Simulation summary

crystal & symmetry & system & functional & result \\
\hline
Co3NiCu & Imm2 & (010) surface, 5.3 Å film & PBE & density of states within about 0.2 eV of the Fermi level 1.260 states/eV per atom; spin polarisation near the Fermi level -75.02 %; largest spin moment on one atom 1.882 μB \\
SnSiGe2 & R3m & - & PET-OMat-S (machine-learned potential) & volume 25.8 Å³/atom \\
Ca4PtAu2Pb & #139 & - & r²SCAN & density 8.23 g/cm³; cohesive energy 3.72 eV/atom; states at Fermi level 0.564 per eV per atom \\
fcc Pt & - & - & SCAN & density of states within about 0.2 eV of the Fermi level 1.614 states/eV per atom; mean Fermi velocity 4.591 10⁵ m/s \\